First-principles data

When Tl2EuCl8 (P2/c) is calculated with r2SCAN+rVV10, the plasma energy is 0.61 eV, the r.m.s. Fermi speed is 0.99 ×10⁵ m/s, the resistivity–mean free path product (ρλ) is 207 ×10⁻¹⁶ Ω m², the lowest free-carrier plasma energy is 0.35 eV, the plasma frequency along the direction where it is highest is 0.79 eV and the ρλ product along the best axis is 157 ×10⁻¹⁶ Ω m². We ran r²SCAN on Au5GaSb (P4/mmm) and found that its plasma energy is 6.11 eV, its r.m.s. Fermi speed is 9.50 ×10⁵ m/s, its resistivity–mean free path product (ρλ) is 12.9 ×10⁻¹⁶ Ω m², its lowest free-carrier plasma energy is 5.57 eV, its plasma frequency along the direction where it is highest is 6.37 eV and its ρλ product along the best axis is 11.9 ×10⁻¹⁶ Ω m². When Nb12ZnSn3 (Pmmm) is calculated with r²SCAN, the plasma energy is 2.95 eV, the r.m.s. Fermi speed is 2.05 ×10⁵ m/s, the resistivity–mean free path product (ρλ) is 12.7 ×10⁻¹⁶ Ω m², the lowest free-carrier plasma energy is 2.88 eV, the plasma frequency along the direction where it is highest is 3.06 eV and the ρλ product along the best axis is 12.2 ×10⁻¹⁶ Ω m². When ZnIn2Ga8 (P4/mmm) is calculated with r²SCAN, the plasma energy is 7.65 eV, the r.m.s. Fermi speed is 11.3 ×10⁵ m/s, the resistivity–mean free path product (ρλ) is 10.0 ×10⁻¹⁶ Ω m², the lowest free-carrier plasma energy is 5.83 eV, the plasma frequency along the direction where it is highest is 8.42 eV and the ρλ product along the best axis is 8.45 ×10⁻¹⁶ Ω m². When LaNi2SnSb (P4/nmm) is calculated with r²SCAN, the plasma energy is 4.32 eV, the r.m.s. Fermi speed is 5.44 ×10⁵ m/s, the resistivity–mean free path product (ρλ) is 15.2 ×10⁻¹⁶ Ω m², the lowest free-carrier plasma energy is 3.77 eV, the plasma frequency along the direction where it is highest is 4.57 eV and the ρλ product along the best axis is 13.4 ×10⁻¹⁶ Ω m². We ran r²SCAN on Fe3Ge4 (C2/m) and found that its plasma energy is 2.55 eV, its r.m.s. Fermi speed is 3.23 ×10⁵ m/s, its resistivity–mean free path product (ρλ) is 26.7 ×10⁻¹⁶ Ω m², its lowest free-carrier plasma energy is 1.61 eV, its plasma frequency along the direction where it is highest is 3.35 eV and its ρλ product along the best axis is 16.6 ×10⁻¹⁶ Ω m². We ran r2SCAN+rVV10 on Sn4Sb2TeSe (Fmm2) and found that its plasma energy is 4.63 eV, its r.m.s. Fermi speed is 7.11 ×10⁵ m/s, its resistivity–mean free path product (ρλ) is 19.1 ×10⁻¹⁶ Ω m², its lowest free-carrier plasma energy is 3.98 eV, its plasma frequency along the direction where it is highest is 5.70 eV and its ρλ product along the best axis is 15.0 ×10⁻¹⁶ Ω m². We ran r²SCAN on Ba4Au3S (Pm) and found that its plasma energy is 1.79 eV, its r.m.s. Fermi speed is 3.69 ×10⁵ m/s, its resistivity–mean free path product (ρλ) is 59.7 ×10⁻¹⁶ Ω m², its lowest free-carrier plasma energy is 1.06 eV, its plasma frequency along the direction where it is highest is 2.32 eV and its ρλ product along the best axis is 33.4 ×10⁻¹⁶ Ω m². We ran r²SCAN on Ca2Pt4P3 (I-4m2) and found that its plasma energy is 2.94 eV, its r.m.s. Fermi speed is 3.02 ×10⁵ m/s, its resistivity–mean free path product (ρλ) is 20.4 ×10⁻¹⁶ Ω m², its lowest free-carrier plasma energy is 1.94 eV, its plasma frequency along the direction where it is highest is 3.33 eV and its ρλ product along the best axis is 15.9 ×10⁻¹⁶ Ω m². We ran r²SCAN on NbCoPt6 (C2/m) and found that its plasma energy is 3.41 eV, its r.m.s. Fermi speed is 3.20 ×10⁵ m/s, its resistivity–mean free path product (ρλ) is 15.7 ×10⁻¹⁶ Ω m², its lowest free-carrier plasma energy is 3.31 eV, its plasma frequency along the direction where it is highest is 3.56 eV and its ρλ product along the best axis is 14.6 ×10⁻¹⁶ Ω m². We ran r²SCAN on MnAu6Ga (C2/m) and found that its plasma energy is 5.98 eV, its r.m.s. Fermi speed is 9.22 ×10⁵ m/s, its resistivity–mean free path product (ρλ) is 13.5 ×10⁻¹⁶ Ω m², its lowest free-carrier plasma energy is 5.38 eV, its plasma frequency along the direction where it is highest is 6.38 eV and its ρλ product along the best axis is 11.9 ×10⁻¹⁶ Ω m². When Y6PdAl2 (P4_2/mnm) is calculated with r²SCAN, the plasma energy is 1.91 eV, the r.m.s. Fermi speed is 2.24 ×10⁵ m/s and the resistivity–mean free path product (ρλ) is 32.9 ×10⁻¹⁶ Ω m².